DFT results

Task: estimate the PBEsol+DMFT result for PtVMoS6 (space group Cm).
Answer: electronic heat capacity coefficient γ 8.487 mJ/(mol K²)

Task: estimate the r2SCAN result for Hf$_6$Cu$_7$Zn$_{16}$ (space group Fm$\bar{3}$m).
Answer: energy above hull 0.0 meV/atom, cohesive energy 3.31 eV/atom, states at Fermi level 0.46 per eV per atom, unenhanced Sommerfeld coefficient 31.3 mJ/(mol K²), density 10.04 g/cm³ and formation energy with spin-orbit coupling -0.237 eV/atom

Task: estimate the PBEsol+DMFT result for NbSnPtS6 (space group P3m1).
Answer: electronic heat capacity coefficient γ 7.506 mJ/(mol K²)

Task: estimate the r2SCAN result for CaLaIrPd (space group F$\bar{4}$3m).
Answer: energy above hull 97 meV/atom, cohesive energy 4.95 eV/atom, states at Fermi level 0.21 per eV per atom, unenhanced Sommerfeld coefficient 1.96 mJ/(mol K²), density 8.99 g/cm³ and formation energy with spin-orbit coupling -0.618 eV/atom

Q: What does PBEsol+DMFT give for Ta$_5$Cr$_3$ (space group P4/mmm) (at the lattice parameters of Ta$_5$Mo$_3$)?
A: The electronic heat capacity coefficient γ is 28.320 mJ/(mol K²).

Q: What does r2SCAN give for Co$_4$RhPd (space group F$\bar{4}$3m)?
A: The energy above hull is 13 meV/atom, the cohesive energy is 4.74 eV/atom, the states at Fermi level is 0.91 per eV per atom, the unenhanced Sommerfeld coefficient is 12.84 mJ/(mol K²) and the density is 10.09 g/cm³.

Task: estimate the r2SCAN+rVV10 result for Ta$_2$PtSe$_4$S$_2$ (space group C2/m).
Answer: energy above hull 13 meV/atom, cohesive energy 5.27 eV/atom, states at Fermi level 0.13 per eV per atom, unenhanced Sommerfeld coefficient 2.70 mJ/(mol K²), density 8.15 g/cm³ and formation energy with spin-orbit coupling -0.846 eV/atom

Task: estimate the PBEsol+DMFT result for NiAl$_4$ (space group I4/m) ((001) biaxial strain, ε = +1.2%).
Answer: electronic heat capacity coefficient γ 5.620 mJ/(mol K²)

Task: estimate the PBEsol result for ordered Ge$_{0.25}$Si$_{0.75}$O$_2$ (space group Cmmm).
Answer: lowest optical phonon at the zone centre (negative if imaginary) 200.4 cm⁻¹, mean linear thermal expansion coefficient at 300 K 4.497 10⁻⁶/K, mean Grüneisen parameter at 300 K 1.218, heat capacity at constant pressure at 300 K 44.94 J/(mol K) and entropy at 298.15 K 28.626 J/(mol K)

Task: estimate the PBEsol+DMFT result for VReSe$_3$Te (space group Pm) ((001) biaxial strain, ε = -3%).
Answer: electronic heat capacity coefficient γ 5.100 mJ/(mol K²)

Q: What does r2SCAN, harmonic, at constant volume give for WSi (space group P4/nmm)?
A: The harmonic heat capacity at 298 K by r2SCAN is 43.6 J/(mol K).

Task: estimate the r2SCAN+U result for GdNiO3 (space group R-3c).
Answer: energy above hull 26 meV/atom, states at Fermi level 0.11 per eV per atom, unenhanced Sommerfeld coefficient 1.35 mJ/(mol K²) and density 8.19 g/cm³

Q: What does r2SCAN give for CaSF (space group Cmce)?
A: The isochoric heat capacity (50 K) is 11.1 J/(mol K), the isochoric heat capacity (100 K) is 36.0 J/(mol K), the isochoric heat capacity (200 K) is 59.4 J/(mol K), the isochoric heat capacity (298 K) is 66.9 J/(mol K), the isochoric heat capacity (600 K) is 72.6 J/(mol K) and the isochoric heat capacity (1000 K) is 74.1 J/(mol K).

Task: estimate the r2SCAN result for BaSrNF (space group R3m).
Answer: vibrational entropy (50 K) 14.8 J/(mol K), vibrational entropy (100 K) 47.2 J/(mol K), vibrational entropy (200 K) 99.2 J/(mol K), vibrational entropy (298 K) 134.8 J/(mol K), vibrational entropy (600 K) 201.6 J/(mol K) and vibrational entropy (1000 K) 252.0 J/(mol K)

Task: estimate the PBEsol result for CdAlPS (space group R3m).
Answer: lowest optical phonon at the zone centre (negative if imaginary) 69.11 cm⁻¹, mean electronic relative permittivity 7.229, mean linear thermal expansion coefficient at 300 K 4.050 10⁻⁶/K, mean Grüneisen parameter at 300 K 0.547, heat capacity at constant pressure at 300 K 87.72 J/(mol K) and entropy at 298.15 K 112.56 J/(mol K)

Q: What does r2SCAN+rVV10 give for BaP$_4$Te$_2$ (space group Pnma)?
A: The isochoric heat capacity (50 K) is 60.9 J/(mol K), the isochoric heat capacity (100 K) is 100.1 J/(mol K), the isochoric heat capacity (200 K) is 139.3 J/(mol K), the isochoric heat capacity (298 K) is 156.1 J/(mol K), the isochoric heat capacity (600 K) is 169.4 J/(mol K) and the isochoric heat capacity (1000 K) is 172.9 J/(mol K).